Simulation summary

crystal & symmetry & case & theory & result \\
\hline
MgIn2N2 & R-3m & interstitial H & r²SCAN & volume that one added H atom takes up 7.9 Å³; change of the cell's net moment with one H atom added 0.00 μB \\
Al9 Ba1 Ni2 & #191 & - & r²SCAN & rms displacement along one axis at 0 K (Ba) 0.042 Å; rms displacement along one axis at 0 K (Ni) 0.040 Å; rms displacement along one axis at 0 K (Al) 0.055 Å \\
Pt2Sn & Pnma & - & r²SCAN & colour CIELAB (L*) 77; colour CIELAB (a*) 1; colour CIELAB (b*) 1; colour CIELAB (C*) 2 \\
Ca2 N4 Ti1 V1 & #99 & - & PBEsol+DMFT at 600 K with a fixed double counting & magnetic ions' share of the states at the poorer edge of the gap by DMFT, taken as 0 if there is no gap or a wide band sets it 0.00 % \\